AlTi₃O₆ in P2/c by r2SCAN, harmonic -> ratio of the lowest phonon gap's upper edge to its lower (1 if there is no gap) by r2SCAN 1, zero-point energy by r2SCAN 73.7 meV per atom, vibrational entropy at 298 K by r2SCAN 147 J/(mol K)
HfTa₃C₄ in Pm3̄m by r2SCAN -> energy above hull 11 meV/atom, cohesive energy 8.39 eV/atom, states at Fermi level 0.27 per eV per atom, unenhanced Sommerfeld coefficient 5.12 mJ/(mol K²), density 14.02 g/cm³, formation energy with spin-orbit coupling -0.794 eV/atom
Y₂IrSn₄ in Amm2 by r2SCAN -> energy above hull 103 meV/atom, cohesive energy 4.64 eV/atom, states at Fermi level 0.45 per eV per atom, unenhanced Sommerfeld coefficient 7.49 mJ/(mol K²), density 8.06 g/cm³, formation energy with spin-orbit coupling -0.580 eV/atom
Ca₂GaSn₂ in C2/m by r2SCAN -> energy above hull 65 meV/atom, cohesive energy 3.30 eV/atom, states at Fermi level 0.36 per eV per atom, unenhanced Sommerfeld coefficient 4.20 mJ/(mol K²), density 4.76 g/cm³, formation energy with spin-orbit coupling -0.594 eV/atom
Ba₂NiAlN₃ in P2₁/c by PET-OMat, harmonic, at constant volume, on a structure that the potential relaxed and DFT didn't -> harmonic heat capacity at 298 K by a learned potential 142.1 J/(mol K)
La₅Sn₃N in P6₃/mcm by r2SCAN -> energy above hull 8 meV/atom, cohesive energy 4.86 eV/atom, states at Fermi level 0.24 per eV per atom, unenhanced Sommerfeld coefficient 5.13 mJ/(mol K²), density 6.61 g/cm³, formation energy with spin-orbit coupling -1.065 eV/atom
Mg₄Cu₂In₅ in P2/m by r2SCAN -> energy above hull 22 meV/atom, cohesive energy 2.53 eV/atom, states at Fermi level 0.32 per eV per atom, unenhanced Sommerfeld coefficient 8.4 mJ/(mol K²), density 5.84 g/cm³
Na₂Cu₂Si₄O₁₁ in P1̄ by r2SCAN -> vibrational entropy (50 K) 23 J/(mol K), vibrational entropy (100 K) 82 J/(mol K), vibrational entropy (200 K) 213 J/(mol K), vibrational entropy (298 K) 327 J/(mol K), vibrational entropy (600 K) 587 J/(mol K), vibrational entropy (1000 K) 808 J/(mol K)
Mg₂Ru₂P in P4/mbm by PBEsol+DMFT -> electronic heat capacity coefficient γ 3.945 mJ/(mol K²)
ordered Hf₀.₇₅Zr₀.₂₅O₂ in I4̄2m by PBEsol -> mean linear thermal expansion coefficient at 300 K 11.92 10⁻⁶/K, mean Grüneisen parameter at 300 K 2.433, heat capacity at constant pressure at 300 K 58.29 J/(mol K), entropy at 298.15 K 60.60 J/(mol K)
PdGaO2 in R-3m by PBEsol+DMFT -> electronic heat capacity coefficient γ 1.508 mJ/(mol K²)
NiAuF in Pmn2₁ by r2SCAN -> vibrational entropy (50 K) 13.5 J/(mol K), vibrational entropy (100 K) 36.9 J/(mol K), vibrational entropy (200 K) 74.7 J/(mol K), vibrational entropy (298 K) 100.8 J/(mol K), vibrational entropy (600 K) 150.6 J/(mol K), vibrational entropy (1000 K) 188.4 J/(mol K)